Calculated properties

Na2MgC4 (P4_2/nmc)
functional: GGA-PBEsol
cell volume: 242.9 Å³
number of formula units Z: 2

ordered LiTa0.5Nb0.5O3 (Fm-3m)
functional: PET-OMat-S (machine-learned potential)
conventional cell volume (40 atoms): 502.0 Å³

MnCo3 (P63/mmc)
functional: GGA-PBEsol
cell volume V: 81.52 Å³
number of atoms in the cell: 8

zinc blende silicon carbide
functional: GGA-PBEsol
unit-cell volume: 82.70 Å³
number of atoms in the cell: 8

Mg3LiAg2 (P4/mmm)
functional: PET-OMat-S (machine-learned potential)
unit cell volume (6 atoms): 113.2 Å³

NiPdBi2 (P-3m1)
functional: r2SCAN meta-GGA
cell volume V (4 atoms): 83.76 Å³

Mo (Fm-3m)
functional: GGA-PBE
unit cell volume: 63.93 Å³
number of atoms in the cell: 4

HfSi3O8 (P2/m)
functional: GGA-PBEsol
volume of the conventional unit cell (12 atoms): 108.6 Å³

CoNi3Ag2Al6 (I4mm)
functional: r2SCAN meta-GGA
volume of the unit cell: 315.2 Å³
number of formula units Z: 2

RbK3I4 (Cmmm)
functional: vdW-DF3-opt1
cell volume: 695.7 Å³
number of formula units Z: 2
volume per atom: 43.48 Å³

NbIrCo4 (F-43m)
functional: HSEsol
cell volume V (Z = 4): 295.8 Å³
volume per atom: 12.33 Å³

CsCr5S8 (C2/m)
functional: r2SCAN meta-GGA
conventional cell volume (Z = 2): 540.7 Å³
volume per atom: 19.31 Å³